Computed values

PBEsol gives KPo2Sc (space group P63/mmc) a mean atomic volume of 33.9 A^3/atom.
r²SCAN gives CdO4SnZn (space group Pmma) (uniaxially strained by -3% along [001]) a longest Sn–neighbour distance in the first coordination sphere of 2.149 Å and an average strain perpendicular to the loading direction of 1.086 %.
r²SCAN+rVV10 gives CsBiHgBr6 (space group P312) a mean atomic volume of 40.5 A^3/atom.
r²SCAN+rVV10 predicts that SiCN glass (atomic ratio Si:C:N = 56:19:25, 2.555 g/cm3) (remark: a learned potential made the glass) has an elastic modulus (E) of 179.423 GPa, an average nearest-neighbor bond length of 1.945 Å, a ΔEf of -0.230 eV/atom and a P of -5.279 GPa.
r²SCAN gives MgMo2O4 (space group I-4m2) a maximum local moment m_max of 0.86 μB and a magnetization of 0.00 T.
r²SCAN+rVV10 gives Nb2Se4Te2V (space group P3m1) a mean atomic volume of 24.3 A^3/atom.
rVV10 gives NbReS8Zr2 (space group Imm2) a mean atomic volume of 20.8 A^3/atom.
r²SCAN+SOC predicts that CoCr2Ni (space group Pmmm) has an orbital contribution to the Co magnetic moment with spins oriented along the a axis of 0.065 μB, an orbital contribution to the Ni magnetic moment with spins oriented along the a axis of -0.005 μB, a μ_orb of Co (spins ∥ b) of 0.055 μB and a μ_orb of Ni (spins ∥ b) of 0.004 μB.
r²SCAN predicts that Th2Tl (110) (space group I4/mcm) (terminated by 2 Th over Th and, on the other side, terminated by Th over 2 Tl) has an average surface energy of 1.25 J m-2 and an isotropic part of the mean tensile surface stress of 1.2 N/m.
r²SCAN predicts that C2Sb2Ti3Zr (space group P3m1) has a mean atomic volume of 15.7 A^3/atom.
r²SCAN predicts that Au9Bi2Sr (space group R-3m) has a L* of 79, a CIE a* of -1, a yellowness (b*) of 3 and a C* of 3.
r²SCAN with HSE06 band edges predicts that a Cl dopant on an O site in tetragonal O3SnSr (space group I4/mcm) (Wyck. 4a, frac. coords. 0 0 0.25, most defect-favoring growth limit) has a charge-state +1 formation energy (EF at the VB maximum) of -0.23 eV and a charge-state 0 formation energy (EF at the VB maximum) of 3.23 eV.
r²SCAN+rVV10 gives AlPSiLaOx glass (Al:P:Si:La = 56:24:13:7) (remark: a learned potential made the glass; this method failed its lab check; its conductivities tend to be low) a harmonic (Allen-Feldman) thermal conductivity at 600 K of 1.11 W/mK.
r²SCAN+U gives CoMn5O24P6 (space group P1) a hull distance of 58 meV/atom and a mass density of 3.50 g cm⁻³.
r²SCAN predicts that Au3CuGaZn (space group P21/m) has a number of electrons in occupied 3d states per Cu atom of 9.8, a Cu 3d-band center vs. EF (occupied states) of -2.91 eV, a number of electrons in occupied 5d states per Au atom of 9.7, an Au 5d-band center vs. EF (occupied states) of -4.96 eV, a number of electrons in occupied 3d states per Zn atom of 10 and a Zn 3d-band center vs. EF (occupied states) of -7.71 eV.
r²SCAN predicts that GaInMn2Ni12 (space group I4/mmm) has a calculated energy band gap of 0.00 eV.